DFT results

AsS4Sc5 (Immm, orthorhombic) by r2SCAN+rVV10 -> total spin moment 0.00 μB per formula unit
Fe2Pt3Mn2 (C2/m) by DFT (r2SCAN) (remark: not the ground state) -> total spin moment 15.06 μB per formula unit
Ti4MoCo intermetallic (Cmmm, orthorhombic) by DFT (r2SCAN) -> total spin moment 3.2 μB per formula unit
Fe3Ir intermetallic (Pmmn, orthorhombic) by WC -> total spin moment 0.00 μB per formula unit
CoAg2Cu intermetallic (P4mm, tetragonal) by DFT (LDA) (remark: another spin order may be lower) -> total spin moment 1.53 μB per formula unit
La5CuCd2 intermetallic (I4/mcm, tetragonal) by DFT (PBEsol) -> total spin moment 0.00 μB per formula unit
hafnium manganese lead silicide HfMnPb2Si2 (C2/m, monoclinic) by optB88-vdW (remark: another spin order may be lower) -> total spin moment 3.29 μB per formula unit
lead magnesium iron oxide Pb2MgFeO4 (Pmmm, orthorhombic) by DFT (PBEsol) (remark: another spin order may be lower) -> total spin moment 2.95 μB per formula unit
LuOCl (P63mc) by r2SCAN+rVV10 -> total spin moment 0.00 μB per formula unit
NiGeWO6 (P321) by r2SCAN+U (remark: the magnetic order is undecided) -> total spin moment 0.67 μB per formula unit
MnPtS2Se2 (P2/m, monoclinic) by DFT (LDA) (remark: not the ground state) -> total spin moment 2.87 μB per formula unit
LiMgZr4N6 (Pmmm) by DFT (r2SCAN) -> total spin moment 0.00 μB per formula unit
thallium magnesium palladium oxide Tl6Mg5PdO16 (P2/m, monoclinic) by r2SCANh -> total spin moment 0.00 μB per formula unit
mercury beryllium telluride HgBeTe2 (I-42d, tetragonal) by hybrid DFT (HSE06) -> total spin moment 0.00 μB per formula unit
F2MnNa3O4 (C2, monoclinic) by r2SCAN+rVV10 -> total spin moment 0.00 μB per formula unit
cesium potassium lithium antimonide CsKLiSb (P-3m1, trigonal) by HSEsol -> total spin moment 0.00 μB per formula unit
cesium iron oxide Cs2FeO2 (Ibam, orthorhombic) by PBE+U -> total spin moment 0.00 μB per formula unit
LaGdI6 (R3) by DFT (r2SCAN) (remark: the magnetic order is undecided) -> total spin moment 7.00 μB per formula unit
potassium magnesium plutonium chloride KMgPuCl6 (P-31c, trigonal) by r2SCAN+U -> total spin moment 5.00 μB per formula unit
RuIrCo intermetallic (Pmm2, orthorhombic) by DFT (PBEsol) (remark: another spin order may be lower) -> total spin moment 0.73 μB per formula unit
Cu2V2O7 (C2/m) by PBE+U -> total spin moment 0.00 μB per formula unit
ZnNiF6 (R-3) by r2SCAN+U -> total spin moment 0.00 μB per formula unit
cubic double perovskite FeMoO6Sr2 by DFT (r2SCAN) -> total spin moment 4.0 μB per formula unit
antiperovskite CGaMn3 by DFT (r2SCAN) (remark: other calculations of this phase find no net moment) -> total spin moment 7.99 μB per formula unit
Ba2P4SiTi (P-4m2, tetragonal) by DFT (r2SCAN) -> total spin moment 0.00 μB per formula unit
F2Fe2OPb2S2 (I4/mmm, tetragonal) by hybrid DFT (HSE06) (remark: another spin order may be lower) -> total spin moment 8.00 μB per formula unit
Ba2Cl2O2Pd (I4/mmm, tetragonal) by DFT (r2SCAN) -> total spin moment 0.00 μB per formula unit
Mn2FeCoAl8 intermetallic (I4/mmm, tetragonal) by DFT (PBEsol) (remark: another spin order may be lower) -> total spin moment 2.52 μB per formula unit
Fe3Al (Pm-3n) by DFT (PBEsol) -> total spin moment 6.20 μB per formula unit
cesium barium protactinium oxide CsBaPaO4 (I4mm, tetragonal) by DFT (PBEsol) -> total spin moment 0.00 μB per formula unit
iron fluoride FeF4 (I4_1/a, tetragonal) by r2SCAN+U -> total spin moment 0.00 μB per formula unit
sodium iron oxide Na3FeO4 (I4/mmm, tetragonal) by PBEsol+SOC (remark: not the ground state) -> total spin moment 4.98 μB per formula unit